Within r2SCAN+rVV10, Cs₂HgFe(CN)₆ in Fm3̄m (no spin) is found to have a calculated electronic band gap of 4.1 eV. Within LDA, BaCa2Sb2 in P-3m1 is found to have a calculated electronic band gap of 1.3 eV. YOsGe₃ in I4mm was studied in LDA, where its calculated electronic band gap equals 0.0 eV. Within HSE06, KAsSe₂ in Cc is found to have a calculated electronic band gap of 2.4 eV.